Calculated properties

With r²SCAN on a learned potential's paths, we obtain for O vacancy diffusion in Rh2O3(II)-type In$_{2}$O$_{3}$ (ion charge: -2, path: the easiest that leads in all three directions) a migration barrier E$_{m}$ for 3D percolation of 0.93 eV. With r²SCAN+U on a learned potential's paths, we obtain for V migration by the interstitial mechanism in calcite-type VBO3 in R-3c (charge: 3, path: the easiest that leads in all three directions) a migration barrier E$_{m}$ for 3D percolation of 1.35 eV.